First-principles data

CuInO$_{6}$Si$_{2}$ (space group R3, no. 146)
functional: HSE06
computed band gap: 2.12 eV

PtAl35N36 (space group P3m1)
functional: r2SCAN
largest atomic moment: 1.03 μB
magnetisation: 0.00 T
lead of parallel spins over the best other order: -10 meV per magnetic atom